- Ca4S3Se in P4/mmm, no. 123: r2SCAN cell volume 191.8 Å³, number of formula units Z 1, volume per atom 23.97 Å³
- HfMo2N3 in P-3m1, no. 164: AM05 unit cell volume 61.64 Å³, number of formula units Z 1
- NaInS2 in R-3m, no. 166: PBEsol cell volume (hexagonal axes) 248.9 Å³, number of atoms in the cell 12
- CsKMo2S6 in P1, no. 1: r2SCAN cell volume (10 atoms) 285.2 Å³